DFT results

chalcopyrite BeSnAs2 in I-42d, No. 122 by PBEsol, with HSE06's band energies => acoustic phonons' share of the electrons' resistance, to the nearest 5% 0.00 %, momentum relaxation time of electrons 63 fs, electron mobility from full matrix elements, along the best axis 460 cm²/(V s), size of the Seebeck coefficient with 10¹⁸ electrons per cm³, by that model 390 μV/K, electrons' density-of-states mass on HSE06's bands 0.68 mₑ, electron mobility in the basal plane, where the crystal is tetragonal, trigonal or hexagonal 460 cm²/(V s)